| Compound | Space group | Functional | min. plasma freq. over all directions [eV] | Highest Drude plasma frequency along any direction [eV] | a-axis plasma energy ħω_p [eV] | b-axis plasma energy ħω_p [eV] | Plasma frequency along the c axis [eV] | Root-mean-square Fermi speed ⟨v_F²⟩^(1/2) [10⁵ m/s] |
|---|---|---|---|---|---|---|---|---|
| monoclinic Fe₂GaAs₂ | Pm | DFT-r2SCAN | 1.55 | 2.02 | 1.56 | 2.02 | 1.85 | 2.38 |